{"compound": "HfTi2Mn", "space_group": "Immm", "system": "(011) surface, ending in Hf over Ti", "method": "r2SCAN", "work function [eV]": 3.51}
{"compound": "orthorhombic C19H20O", "space_group": "Cmc2_1, no. 36", "system": "vacant O site", "method": "r²SCAN+rVV10 with HSE06 band edges", "unpaired electrons (charge +1)": 1, "unpaired electrons (charge 0)": 0.00, "unpaired electrons (charge -1)": 1}
{"compound": "monoclinic Mg3Ti2TaN6", "space_group": "C2/m, no. 12", "method": "r2SCAN", "quadrupole coupling size (Ta) [MHz]": 295, "highest NQR line (Ta) [MHz]": 57.2}
{"compound": "triclinic C10H9CuN2O8", "space_group": "P-1, no. 2", "method": "r²SCAN+rVV10", "formation energy [eV per atom]": -0.59}